Computed values

Na4TeO5 (P-1); PBE; volume of the unit cell 256.4 Å³; number of atoms in the cell 20
BaPtSe3 (Pnma); r2SCAN; volume of the unit cell 512.8 Å³; number of atoms in the cell 20; volume per atom 25.64 Å³
Zr3Co4Al8 (Fm-3m); r2SCAN; volume of the unit cell (120 atoms) 1748 Å³
Cs2AgInClF5 (I4mm); PET-MAD-S 1.6 (machine-learned potential); volume of the unit cell 415.3 Å³; number of atoms in the cell 20